Computed values

According to PET-OMat-S (machine-learned potential), hexagonal Mn2Co3Si (#194) has a unit cell volume of 142.8 Å³ and a number of formula units Z of 2.
According to r2SCAN, tetragonal V4MoIr5 (#123) has a unit cell volume (Z = 1) of 139.2 Å³.